First-principles data

Compound, Space group, System, Functional, Remark, Result
BaMg2O3, Immm, holes, r2SCAN with spin–orbit coupling, -, "highest power factor over relaxation time (with a coefficient of at least 100 microvolt per K, 300 K) 6.0 ×10¹⁰ W/(m K² s)"
GeSe, R-3m, holes, r2SCAN with spin–orbit coupling, "The undoped crystal's own electrons and holes change the coefficient by 10 μV/K or more up to 10¹⁹ per cm³ at 300 K, up to 10²⁰ at 600 K and up to 10²⁰ at 900 K, and the second set's often at heavier doping and lower temperature too. Those values, of which some even have their sign reversed, hang on the gap, and on giving electrons and holes the same relaxation time. r2SCAN usually makes a gap too narrow. HSE06 gives these bands a gap of 0.23 eV", "highest power factor over relaxation time (with a coefficient of at least 100 microvolt per K, 900 K) 22 ×10¹⁰ W/(m K² s)"
Sb₂TeSe₂, #160, conduction-band electrons, HSE06 with spin–orbit coupling, -, highest power factor over relaxation time (300 K) 6.3 ×10¹⁰ W/(m K² s); highest power factor over relaxation time (600 K) 28 ×10¹⁰ W/(m K² s); highest power factor over relaxation time (900 K) 59 ×10¹⁰ W/(m K² s)
KAs₄O₆(N₃), #191, conduction-band electrons, HSE06 with spin–orbit coupling, -, highest power factor over relaxation time (600 K) 12 ×10¹⁰ W/(m K² s); highest power factor over relaxation time (900 K) 21 ×10¹⁰ W/(m K² s)
tetragonal calcium titanium oxide perovskite, -, p-type transport, HSE06 with spin–orbit coupling, -, highest power factor over relaxation time (300 K) 30 ×10¹⁰ W/(m K² s); highest power factor over relaxation time (600 K) 65 ×10¹⁰ W/(m K² s); highest power factor over relaxation time (900 K) 87 ×10¹⁰ W/(m K² s)
costibite CoSbS, Pmn21, holes, r2SCAN with spin–orbit coupling, "The undoped crystal's own electrons and holes change the coefficient by 10 μV/K or more up to 10²⁰ per cm³ at 300 K, up to 10²⁰ at 600 K and up to 10²⁰ at 900 K, and the second set's often at heavier doping and lower temperature too. Those values, of which some even have their sign reversed, hang on the overlap, and on giving electrons and holes the same relaxation time. r2SCAN can close a real gap. HSE06 gives these bands a gap of 0.58 eV", highest power factor over relaxation time (300 K) 4.8 ×10¹⁰ W/(m K² s); highest power factor over relaxation time (600 K) 11 ×10¹⁰ W/(m K² s); highest power factor over relaxation time (900 K) 17 ×10¹⁰ W/(m K² s)
Cs2AgSbCl6 double perovskite, Fm-3m, holes, HSE06 with spin–orbit coupling, -, "highest power factor over relaxation time (with a coefficient of at least 100 microvolt per K, 300 K) 14 ×10¹⁰ W/(m K² s)"
sulvanite-type Cu3VTe4, P-43m, holes, HSE06 with spin–orbit coupling, -, highest power factor over relaxation time (300 K) 5.9 ×10¹⁰ W/(m K² s); highest power factor over relaxation time (600 K) 20 ×10¹⁰ W/(m K² s); highest power factor over relaxation time (900 K) 36 ×10¹⁰ W/(m K² s)
Y(SeO3)F, P21/m, electrons, r2SCAN with spin–orbit coupling, -, highest power factor over relaxation time (300 K) 7.0 ×10¹⁰ W/(m K² s); highest power factor over relaxation time (600 K) 18 ×10¹⁰ W/(m K² s); highest power factor over relaxation time (900 K) 29 ×10¹⁰ W/(m K² s)
Sr₂GeO₄ (strontium orthogermanate), #70, p-type transport, HSE06 with spin–orbit coupling, -, highest power factor over relaxation time (300 K) 18 ×10¹⁰ W/(m K² s); highest power factor over relaxation time (600 K) 21 ×10¹⁰ W/(m K² s); highest power factor over relaxation time (900 K) 22 ×10¹⁰ W/(m K² s)
BaPtS₂, #63, conduction-band electrons, r2SCAN with spin–orbit coupling, "The undoped crystal's own electrons and holes change the coefficient by 10 μV/K or more up to 10¹⁸ per cm³ at 300 K, up to 10²⁰ at 600 K and up to 10²⁰ at 900 K, and the second set's often at heavier doping and lower temperature too. Those values hang on the gap, and on giving electrons and holes the same relaxation time. r2SCAN usually makes a gap too narrow. HSE06 gives these bands a gap of 0.92 eV", highest power factor over relaxation time (300 K) 24 ×10¹⁰ W/(m K² s); highest power factor over relaxation time (600 K) 51 ×10¹⁰ W/(m K² s); highest power factor over relaxation time (900 K) 66 ×10¹⁰ W/(m K² s)
Heusler Ru₂TiSn, #225, p-type transport, r2SCAN with spin–orbit coupling, "The undoped crystal's own electrons and holes change the coefficient by 10 μV/K or more up to 10¹⁹ per cm³ at 300 K, up to 10¹⁹ at 600 K and up to 10²⁰ at 900 K, and the second set's often at heavier doping and lower temperature too. Those values hang on the gap, and on giving electrons and holes the same relaxation time. HSE06 gives these bands a gap of 0.66 eV", highest power factor over relaxation time (300 K) 6.6 ×10¹⁰ W/(m K² s); highest power factor over relaxation time (600 K) 15 ×10¹⁰ W/(m K² s); highest power factor over relaxation time (900 K) 24 ×10¹⁰ W/(m K² s)
Be5Te3Se2, I-4m2, electrons, HSE06 with spin–orbit coupling, -, "highest power factor over relaxation time (with a coefficient of at least 100 microvolt per K, 300 K) 6.0 ×10¹⁰ W/(m K² s)"
Sc₂O₂S (scandium oxysulfide), #164, p-type transport, HSE06 with spin–orbit coupling, -, highest power factor over relaxation time (300 K) 15 ×10¹⁰ W/(m K² s); highest power factor over relaxation time (600 K) 34 ×10¹⁰ W/(m K² s); highest power factor over relaxation time (900 K) 51 ×10¹⁰ W/(m K² s)
ScAuGe, #186, p-type transport, HSE06 with spin–orbit coupling, -, highest power factor over relaxation time (300 K) 1.2 ×10¹⁰ W/(m K² s); highest power factor over relaxation time (600 K) 3.7 ×10¹⁰ W/(m K² s); highest power factor over relaxation time (900 K) 9.8 ×10¹⁰ W/(m K² s)
Sr₄Bi₂O, #107, conduction-band electrons, HSE06 with spin–orbit coupling, -, highest power factor over relaxation time (300 K) 4.1 ×10¹⁰ W/(m K² s); highest power factor over relaxation time (600 K) 15 ×10¹⁰ W/(m K² s); highest power factor over relaxation time (900 K) 29 ×10¹⁰ W/(m K² s)
Y₄N₂Te₂Se, #12, p-type transport, r2SCAN with spin–orbit coupling, "The undoped crystal's own electrons and holes change the coefficient by 10 μV/K or more up to 10¹⁸ per cm³ at 600 K and up to 10¹⁹ at 900 K, and the second set's often at heavier doping and lower temperature too. Those values hang on the gap, and on giving electrons and holes the same relaxation time. r2SCAN usually makes a gap too narrow. HSE06 gives these bands a gap of 1.05 eV", highest power factor over relaxation time (300 K) 11 ×10¹⁰ W/(m K² s); highest power factor over relaxation time (600 K) 25 ×10¹⁰ W/(m K² s); highest power factor over relaxation time (900 K) 36 ×10¹⁰ W/(m K² s)
Mg₆PdO₈, #225, p-type transport, r2SCAN with spin–orbit coupling, "The holes are so heavy that they may hop rather than move in bands, which the calculation assumes", highest power factor over relaxation time (300 K) 6.6 ×10¹⁰ W/(m K² s); highest power factor over relaxation time (600 K) 8.1 ×10¹⁰ W/(m K² s); highest power factor over relaxation time (900 K) 11 ×10¹⁰ W/(m K² s)
Zr(HPO3)2, P-3, electrons, HSE06 with spin–orbit coupling, -, highest power factor over relaxation time (300 K) 5.5 ×10¹⁰ W/(m K² s); highest power factor over relaxation time (600 K) 19 ×10¹⁰ W/(m K² s); highest power factor over relaxation time (900 K) 33 ×10¹⁰ W/(m K² s)
TiNb₂O₇ (titanium niobium oxide), #8, p-type transport, HSE06 with spin–orbit coupling, "The holes are so heavy that they may hop rather than move in bands, which the calculation assumes", highest power factor over relaxation time (300 K) 9.2 ×10¹⁰ W/(m K² s); highest power factor over relaxation time (600 K) 14 ×10¹⁰ W/(m K² s); highest power factor over relaxation time (900 K) 17 ×10¹⁰ W/(m K² s)
K₂Ba₃Cu₂Sb₂S₁₀, #12, p-type transport, r2SCAN with spin–orbit coupling, "The undoped crystal's own electrons and holes change the coefficient by 10 μV/K or more up to 10¹⁸ per cm³ at 900 K, and the second set's often at heavier doping and lower temperature too. Those values hang on the gap, and on giving electrons and holes the same relaxation time. r2SCAN usually makes a gap too narrow", highest power factor over relaxation time (300 K) 8.0 ×10¹⁰ W/(m K² s); highest power factor over relaxation time (600 K) 10 ×10¹⁰ W/(m K² s); highest power factor over relaxation time (900 K) 11 ×10¹⁰ W/(m K² s)
SnWO₄ (stannous tungstate), #14, conduction-band electrons, r2SCAN with spin–orbit coupling, -, highest power factor over relaxation time (300 K) 7.8 ×10¹⁰ W/(m K² s); highest power factor over relaxation time (600 K) 12 ×10¹⁰ W/(m K² s); highest power factor over relaxation time (900 K) 15 ×10¹⁰ W/(m K² s)
Pt5TlAs, P4/mmm, electrons, r2SCAN with spin–orbit coupling, "The undoped crystal's own electrons and holes change the coefficient by 10 μV/K or more up to 10²¹ per cm³ at 300 K, up to 10²¹ at 600 K and up to 10²¹ at 900 K, and the second set's often at heavier doping and lower temperature too. Those values hang on the overlap, and on giving electrons and holes the same relaxation time. r2SCAN can close a real gap. HSE06 gives these bands no gap", highest power factor over relaxation time (300 K) 0.68 ×10¹⁰ W/(m K² s); highest power factor over relaxation time (600 K) 3.9 ×10¹⁰ W/(m K² s); highest power factor over relaxation time (900 K) 7.9 ×10¹⁰ W/(m K² s)
LaScGe₂O₇, #5, p-type transport, HSE06 with spin–orbit coupling, -, highest power factor over relaxation time (300 K) 15 ×10¹⁰ W/(m K² s); highest power factor over relaxation time (600 K) 22 ×10¹⁰ W/(m K² s); highest power factor over relaxation time (900 K) 22 ×10¹⁰ W/(m K² s)
Bi₄Ti₃O₁₂ (bismuth titanate), #139, p-type transport, HSE06 with spin–orbit coupling, -, highest power factor over relaxation time (300 K) 3.6 ×10¹⁰ W/(m K² s); highest power factor over relaxation time (600 K) 7.2 ×10¹⁰ W/(m K² s); highest power factor over relaxation time (900 K) 12 ×10¹⁰ W/(m K² s)
Bi₃ScO₆, #148, p-type transport, HSE06 with spin–orbit coupling, -, highest power factor over relaxation time (300 K) 13 ×10¹⁰ W/(m K² s); highest power factor over relaxation time (600 K) 15 ×10¹⁰ W/(m K² s); highest power factor over relaxation time (900 K) 16 ×10¹⁰ W/(m K² s)
Sr(OH)Cl (strontium hydroxide chloride), #186, conduction-band electrons, HSE06 with spin–orbit coupling, -, highest power factor over relaxation time (300 K) 2.7 ×10¹⁰ W/(m K² s); highest power factor over relaxation time (600 K) 7.2 ×10¹⁰ W/(m K² s); highest power factor over relaxation time (900 K) 14 ×10¹⁰ W/(m K² s)
Ba₂GeAs₂, #14, p-type transport, HSE06 with spin–orbit coupling, -, highest power factor over relaxation time (300 K) 5.6 ×10¹⁰ W/(m K² s); highest power factor over relaxation time (600 K) 15 ×10¹⁰ W/(m K² s); highest power factor over relaxation time (900 K) 20 ×10¹⁰ W/(m K² s)
SrYSi₄N₇, #186, conduction-band electrons, r2SCAN with spin–orbit coupling, -, highest power factor over relaxation time (300 K) 5.7 ×10¹⁰ W/(m K² s); highest power factor over relaxation time (600 K) 19 ×10¹⁰ W/(m K² s); highest power factor over relaxation time (900 K) 38 ×10¹⁰ W/(m K² s)
MgZn₂As₂, #164, p-type transport, r2SCAN with spin–orbit coupling, "The undoped crystal's own electrons and holes change the coefficient by 10 μV/K or more up to 10¹⁹ per cm³ at 600 K and up to 10²⁰ at 900 K, and the second set's often at heavier doping and lower temperature too. Those values, of which some even have their sign reversed, hang on the gap, and on giving electrons and holes the same relaxation time. r2SCAN usually makes a gap too narrow. HSE06 gives these bands a gap of 0.58 eV", "highest power factor over relaxation time (with a coefficient of at least 100 microvolt per K, 300 K) 5.7 ×10¹⁰ W/(m K² s); highest power factor over relaxation time (with a coefficient of at least 100 microvolt per K, 600 K) 21 ×10¹⁰ W/(m K² s)"
ordered PtSe₀.₂₅S₀.₇₅, #115, conduction-band electrons, r2SCAN with spin–orbit coupling, "The undoped crystal's own electrons and holes change the coefficient by 10 μV/K or more up to 10¹⁸ per cm³ at 600 K and up to 10¹⁹ at 900 K, and the second set's often at heavier doping and lower temperature too. Those values hang on the gap, and on giving electrons and holes the same relaxation time. r2SCAN usually makes a gap too narrow. HSE06 gives these bands a gap of 1.44 eV", highest power factor over relaxation time (300 K) 8.2 ×10¹⁰ W/(m K² s); highest power factor over relaxation time (600 K) 29 ×10¹⁰ W/(m K² s); highest power factor over relaxation time (900 K) 55 ×10¹⁰ W/(m K² s)
Te (tellurium), #148, p-type transport, r2SCAN with spin–orbit coupling, "The undoped crystal's own electrons and holes change the coefficient by 10 μV/K or more up to 10¹⁸ per cm³ at 600 K and up to 10²⁰ at 900 K, and the second set's often at heavier doping and lower temperature too. Those values hang on the gap, and on giving electrons and holes the same relaxation time. r2SCAN usually makes a gap too narrow. HSE06 gives these bands a gap of 0.77 eV", highest power factor over relaxation time (300 K) 55 ×10¹⁰ W/(m K² s); highest power factor over relaxation time (600 K) 110 ×10¹⁰ W/(m K² s); highest power factor over relaxation time (900 K) 140 ×10¹⁰ W/(m K² s)